First-principles data

Within PBEsol, GaPO4 (F-43m) is found to have a conventional cell volume (24 atoms) of 451.5 Å³ and a volume per atom of 18.81 Å³. Within optPBE-vdW, BaMgLaBiO5 (Imm2) is found to have a unit cell volume of 280.7 Å³, a number of formula units Z of 2 and a volume per atom of 15.59 Å³. MoAu<sub>2</sub> (No. 191) was studied in EAM (force field), where its volume of the unit cell equals 52.37 Å³ and its number of formula units Z equals 1. Within r²SCAN+rVV10, CaLaY<sub>2</sub>As<sub>4</sub> (No. 10) is found to have a cell volume of 209.8 Å³ and a number of atoms in the cell of 8.